HSE06 + SOC predicts that electrons in rhombohedral K2SrCr2O8 (potassium strontium chromium oxide) (R-3m) has a Seebeck coefficient at 900 K and a carrier concentration of 1e+18 cm⁻³ of -827 μV/K, a Seebeck coefficient at 900 K and a carrier concentration of 1e+19 cm⁻³ of -629 μV/K, a Seebeck coefficient at 900 K and a carrier concentration of 1e+20 cm⁻³ of -430 μV/K and a Seebeck coefficient at 900 K and a carrier concentration of 1e+21 cm⁻³ of -232 μV/K. r2SCAN gives neutral V_{Bi} in orthorhombic Sr-Ga-Bi compound SrGaBi (Pnma) (24-atom simulation cell, with respect to the elemental phases) a defect formation energy of 1.8 eV. MACE-MPA-0 (machine-learned potential) predicts that monoclinic ordered Mg0.5Cd0.25Hg0.25S0.75Se0.25 (Pm) has a bulk modulus of 49 GPa. HSE06 predicts that SrCuPuS3 (Cmcm) has a calculated direct gap E_g^dir of 1.42 eV.